We ran DFT-r2SCAN on MnSe3Zn2 (Cc) and found that its energy above hull is 10 meV/atom, its cohesive energy is 3.16 eV/atom and its density is 4.98 g/cm³.
We ran r²SCAN+rVV10 on Ba3EuI8 (I4/mmm) and found that its energy above hull is 48 meV/atom, its cohesive energy is 3.71 eV/atom, its density is 4.83 g/cm³ and its formation energy with spin-orbit coupling is -1.969 eV/atom.
We ran r²SCAN+rVV10 on CeI6Mg (P-31m) and found that its energy above hull is 69 meV/atom, its cohesive energy is 3.08 eV/atom, its density is 4.67 g/cm³ and its formation energy with spin-orbit coupling is -1.217 eV/atom.
We ran DFT-r2SCAN on AgGaO2 (R3m) and found that its energy above hull is 81 meV/atom, its cohesive energy is 4.19 eV/atom and its density is 7.50 g/cm³.
When F2La2O7Ta2 (C2/m) is calculated with DFT-r2SCAN, the energy above hull is 0.0 meV/atom, the cohesive energy is 7.15 eV/atom, the density is 7.06 g/cm³ and the formation energy with spin-orbit coupling is -3.656 eV/atom.
When CdCoO6Pu (P-31c) is calculated with r²SCAN+U, the energy above hull is 53 meV/atom, the density is 7.70 g/cm³ and the formation energy with spin-orbit coupling is -1.901 eV/atom.
When C14H14N4O6 (P-1) is calculated with r²SCAN+rVV10, the energy above hull is 181 meV/atom, the cohesive energy is 5.05 eV/atom and the density is 1.71 g/cm³.
When C12H14Cu3I3N4S (P-1) is calculated with r²SCAN+rVV10, the energy above hull is 220 meV/atom, the cohesive energy is 4.51 eV/atom, the density is 2.88 g/cm³ and the formation energy with spin-orbit coupling is -0.066 eV/atom.
We ran r²SCAN+rVV10 on PbSn3Te4 (Cmmm) and found that its energy above hull is 5 meV/atom, its cohesive energy is 3.27 eV/atom, its density is 6.88 g/cm³ and its formation energy with spin-orbit coupling is -0.300 eV/atom.
We ran r²SCAN+rVV10 on Al3Cl12Tb (P3_112) (remark: 4f levels left out) and found that its energy above hull is 39 meV/atom and its density is 2.33 g/cm³.
When MgTe2Tl2 (Ibam) is calculated with r²SCAN+rVV10, the energy above hull is 49 meV/atom, the cohesive energy is 2.87 eV/atom, the density is 6.65 g/cm³ and the formation energy with spin-orbit coupling is -0.515 eV/atom.
When Al2P4Sr3 (Pnnm) is calculated with r²SCAN+rVV10, the energy above hull is 29 meV/atom, the cohesive energy is 4.22 eV/atom and the density is 3.25 g/cm³.
We ran r²SCAN+U on Be2Cl8CsU (R-3) and found that its energy above hull is 44 meV/atom and its density is 3.38 g/cm³.
We ran r²SCAN+rVV10 on C16H32In2N4 (P-1) and found that its energy above hull is 194 meV/atom, its cohesive energy is 4.15 eV/atom and its density is 1.72 g/cm³.
We ran r²SCAN+rVV10 on SbSrZn (C2/m) and found that its energy above hull is 90 meV/atom, its cohesive energy is 2.91 eV/atom, its density is 5.22 g/cm³ and its formation energy with spin-orbit coupling is -0.769 eV/atom.
We ran DFT-r2SCAN on GaKP2S7 (C2) and found that its energy above hull is 28 meV/atom, its cohesive energy is 3.45 eV/atom and its density is 2.46 g/cm³.